compound	space group	case	theory	remark	result
Sn3Ba4O10	I4/mmm	600 K	r²SCAN	-	median phonon MFP for thermal transport 10 nm; median speed of heat-carrying phonons 2.9 km/s; median relaxation time τ of the heat carriers 3.8 ps
zinc telluride (ZnTe)	-	point defect Al_Zn	HSE06	further charges may be stable	(+/-) defect level above the top of the valence band 2.28 eV; (+/-) defect level below the bottom of the conduction band 0.04 eV